DFT results

orthorhombic V<sub>2</sub>C(111)/monoclinic LuTaO<sub>4</sub>(11-1)
functional: r²SCAN+rVV10
shortest distance across: 1.94 Å
interface dipole: -0.08 eV